Calculated properties

r2SCAN+rVV10 predicts that orthorhombic AcI2Br [Cmcm] has an area-normalized exfoliation energy of 12.4 meV/Å^2, an exfoliation energy per atom of 71 meV per atom, an ionisation energy of the monolayer of 6.69 eV and a monolayer electron affinity of 3.12 eV.
GGA-PBEsol predicts that rhombohedral Ge7S2SeTe4 [R3m] has an enthalpy of formation of -0.15 eV atom⁻¹.
HISS gives triclinic Zn10Cu2Sc [P-1] a mean density of states in a window of roughly ±0.4 eV centred on EF of 0.279 states/eV per atom.
r²SCAN gives hexagonal gallium sesquiselenide [P6_1] a high-frequency dielectric constant ε∞ (r2SCAN) of 6.73. In the lab, Ga2Se3 (phase not stated) shows an electronic permittivity of 8.9.
r2SCAN+U gives rhombohedral WCrF6 [R-3] a compression modulus of 32 GPa.
SCAN+rVV10 predicts that VPd2Al [Fm-3m] (remark: not the ground state) has an atomic volume of 14.3 Å³ per atom.
r2SCAN+rVV10 gives defect chalcopyrite cadmium gallium telluride (at a temperature of 600 K) a cubic-to-harmonic force ratio in percent at classical thermal displacements of 27, a percent 4-phonon contribution to τ⁻¹ of heat-carrying phonons of 18 and a percentage contribution of tunneling to thermal conductivity of 4.
GGA-PBEsol gives a Ta substitutional on Zr (site 2 of 2) in hexagonal AuZr4C2As [P-6m2] (1/16 substitution) a ΔE_sub of 0.59 eV.
r²SCAN predicts that Ni4TiSi3 [Cmm2] has an enthalpy of formation of -0.40 eV atom⁻¹.
r2SCAN+rVV10 gives amorphous Si0.66B0.34O0.56N0.84 (remark: a learned potential made the glass) an average Z*(B) of 2.11 e, an average Z*(N) of -2.13 e, an average Z*(O) of -1.83 e and an average Z*(Si) of 3.20 e.
HSE03 gives a neutral P vacancy in trigonal ordered InP0.5As0.5 [P3m1] (36-atom supercell) (remark: doubtful) a total magnetic moment per cell of 0.999 μB.
DD-r2SCANH gives tetragonal InCsSe2 [I-4m2] (keeping the CsInTe2 lattice) a computed minimum direct band gap of 1.783 eV.
r2SCAN+rVV10 predicts that a film of titanium nitride (100) on barium zirconate (100) has a smallest cross-interface atomic separation of 2.16 angstrom and a dipole potential step across the interface of 0.604 eV.
r2SCAN+rVV10 predicts that orthorhombic CsBCl3 [Pnnm] has an average volume of cesium atoms by Bader partitioning of 35.6 Å^3, an average volume of boron atoms by Bader partitioning of 4.5 Å^3 and an average volume of chlorine atoms by Bader partitioning of 30.5 Å^3.
GGA-PBEsol gives rhombohedral Zn4MgSSe4 [R3m] (pressurized to 4.5 GPa) a lowest Γ-point phonon frequency excluding acoustic modes (imaginary reported as negative) of 27.70 cm-1, a mean clamped-ion dielectric constant of 6.525, a polarization-averaged long-wavelength refractive index of 2.554 and an extraordinary minus ordinary refractive index of -0.030.
HSE predicts that triclinic Sn2CrF6 [P-1] has a computed energy band gap of 3.12 eV.
r2SCAN+U predicts that cubic NiBa2SbO6 [Fm-3m] has a nearest-neighbour Sb–O distance of 1.99 angstrom, a nearest-neighbour Ni–O distance of 2.06 angstrom and a nearest-neighbour Ba–O distance of 2.86 angstrom.
r²SCAN gives orthorhombic AlTiPt2 [Pmmn] a volume-specific absorption cross-section σ_abs/V of a small sphere in H₂O (400–700 nm) of 13 μm²/μm³ and a volume-specific absorption cross-section σ_abs/V of a small sphere in H₂O (700–1350 nm) of 4.7 μm²/μm³.
r2SCAN with HSE06 band edges predicts that a-Al2O3 with a crystalline AlRe metal gate (remark: a learned potential made the glass; doubtful) has a p-type Schottky barrier of 4.213 eV.
r²SCAN gives monoclinic Ni2La3Ge4 [C2/m] (remark: metallic, and in good metals electrons carry most of the heat) a ratio of bulk to shear moduli (K/G) of 1.88, a P-wave velocity VP of 4.62 km s⁻¹, a vt of 2.57 km s⁻¹, a vm of 2.87 km s⁻¹, a T_Debye of 304 K and a minimum lattice thermal conductivity κ_min of 0.69 W/mK.
r²SCAN gives monoclinic NiLaSi [P2_1/c] a La 5d partial density of states at the Fermi level per eV per La atom of 0.94, a La 4f partial density of states at the Fermi level per eV per La atom of 0.095, a Ni 3d partial density of states at the Fermi level per eV per Ni atom of 0.47 and a Si 3p partial density of states at the Fermi level per eV per Si atom of 0.38.
r²SCAN predicts that rhombohedral IrTi3Zr2 [R-3m] has a zirconium electric field gradient (Vzz) of 6.29 ×10²¹ V/m², an asymmetry parameter of the electric field gradient at Zr of 0.00, a modulus of the zirconium nuclear quadrupole coupling e²Qq/h of 26.8 MHz, a highest zero-field quadrupole resonance frequency of the Zr nuclei of 8.03 MHz, a titanium electric field gradient (Vzz) of -2.79 ×10²¹ V/m² and an asymmetry parameter of the electric field gradient at Ti of 0.43.
r²SCAN predicts that hexagonal Sm3NaGeS7 [P6_3] has an avg. on-site spring constant k of Na of 79 N/m, an avg. on-site spring constant k of Sm of 112 N/m, an avg. on-site spring constant k of Ge of 267 N/m and an avg. on-site spring constant k of S of 121 N/m.
HSE12 gives tetragonal Sn2TiZrSe2 [P4mm] a computed energy band gap of 0.00 eV.